Simulation summary

HfO₂(100) [Pca2₁] on top of SrZn₂P₂(0001) [P3̄m1]
functional: r²SCAN+rVV10
work of interfacial separation: 0.699 J/m^2
shortest interatomic distance across the interface: 2.03 angstrom
potential step due to the interface dipole: -0.584 eV

MoTe₂(001) [P2₁/m] on top of Nb₂AlC(101̄0) [P6₃/mmc]
functional: r²SCAN+rVV10
work of interfacial separation: 0.923 J/m^2
shortest interatomic distance across the interface: 2.74 angstrom
Φ(MoTe₂) − Φ(Nb₂AlC): 0.601 eV

ZnGeAs₂(110) [I4̄2d] on top of AlGaAs₂(112) [P4̄m2] [zincblende (110)], lattice match 2
functional: r²SCAN+rVV10
work of separation (WoS): 1.72 J/m^2
shortest interatomic distance across the interface: 2.42 angstrom
interface dipole barrier: 0.07 eV

Y₂C₃(100) [I4̄3d] on top of NbO(100) [Pm3̄m]
functional: r²SCAN+rVV10
work of interfacial separation: 2.57 J/m^2
shortest interatomic distance across the interface: 2.06 angstrom
Φ(Y₂C₃) − Φ(NbO): -0.265 eV

P63/mmc Na3Sb(10-10) on Pnma YScO3(110)
functional: r²SCAN+rVV10
work of interfacial separation: 1.16 J/m^2
shortest interatomic distance across the interface: 2.21 angstrom
potential step due to the interface dipole: 0.0325 eV

Fm-3m HfN(100) on P63/mmc Zr2InN(0001)
functional: r²SCAN+rVV10
work of interfacial separation: 2.52 J/m^2
shortest interatomic distance across the interface: 2.39 angstrom
Φ(HfN) − Φ(Zr₂InN): -2.36 eV

LaOCl(001) [P4/nmm] on top of As₂Te₃(100) [C2/m]
functional: r²SCAN+rVV10
work of interfacial separation: 0.214 J/m^2
shortest interatomic distance across the interface: 3.44 angstrom
potential step due to the interface dipole: 0.231 eV

Cmc21 WP2(010) on Fd-3m MgCu2(100)
functional: r²SCAN+rVV10
work of interfacial separation: 2.32 J/m^2
shortest interatomic distance across the interface: 2.42 angstrom
Φ(WP₂) − Φ(MgCu₂): 0.75 eV